First-principles data

Compound, Symmetry, Functional, Result
Ti2MoNi, Fm-3m, LAK, conventional cell volume (16 atoms) 241.3 Å³
La₂MgO₂Se₂, P4₂/nmc, r2SCAN, conventional cell volume 305.9 Å³; number of formula units Z 2
Ba₂Cu₇Sb, P312, r2SCAN, conventional cell volume (Z = 1) 211.3 Å³; volume per atom 21.13 Å³
In₂Ga₃P₄As, Cm, HSE06, conventional cell volume 457.7 Å³; number of atoms in the cell 20
La2Se3, C2/c, PET-MAD-S 1.6 (machine-learned potential), conventional cell volume 689.2 Å³; number of atoms in the cell 20
SrCu₃Si, P4/nmm, r2SCAN, conventional cell volume 175.2 Å³; number of atoms in the cell 10
Bi₂ZrTiO₇, P4₁, HSEsol, conventional cell volume (44 atoms) 588.7 Å³; volume per atom 13.38 Å³
NaHgF₃, R3c, HSE06, conventional cell volume (hexagonal axes) 455.6 Å³; number of atoms in the cell 30
SrMg₂Zn₂, I4/mmm, r2SCAN, conventional cell volume (10 atoms) 240.1 Å³
TlAu₁₈Al₁₇S₃₆, P3̄m1, B3LYP, conventional cell volume (72 atoms) 1491 Å³
Cs2TlH3F6, C2/m, r2SCAN, conventional cell volume 522.4 Å³; number of formula units Z 2
KCsMg₂As₂, P4mm, PBEsol+D3, conventional cell volume 168.2 Å³; number of atoms in the cell 6
rutile TiO₂, -, PW91, conventional cell volume (6 atoms) 64.01 Å³
Ba₂ZnPdO₄, C2/c, r2SCAN, conventional cell volume 524.8 Å³; number of atoms in the cell 32
TiAl₄, I4/m, r2SCAN+D3(BJ)-ATM+SOC, conventional cell volume (Z = 2) 156.6 Å³
SnGe₃Si₈, P3m1, PBEsol, conventional cell volume (12 atoms) 261.3 Å³
TiMoMn₂, Fm3̄m, PET-OMat-S (machine-learned potential), conventional cell volume (Z = 4) 210.3 Å³
Co₂Cu, I4/mmm, EAM (force field), conventional cell volume 68.16 Å³; number of atoms in the cell 6; volume per atom 11.36 Å³
BaPo, Fm-3m, HSE06, conventional cell volume 370.1 Å³; number of formula units Z 4
FeNi₃B₄, Pm, PET-OMat-S (machine-learned potential), conventional cell volume 63.90 Å³; number of formula units Z 1
CaCu5-type LaNi₅, -, MACE-MPA-0 (machine-learned potential), conventional cell volume (6 atoms) 86.27 Å³
In₇Si₈O₁₆Se₇, P6̄, r2SCAN+rVV10, conventional cell volume 1539 Å³; number of atoms in the cell 76; volume per atom 20.25 Å³
Hf5SnC6, P-62m, PET-MAD-S 1.6 (machine-learned potential), conventional cell volume 179.7 Å³; number of formula units Z 1
Hf2V3Fe, R-3m, WC, "conventional cell volume (hexagonal axes, Z = 3) 271.6 Å³; volume per atom 15.09 Å³"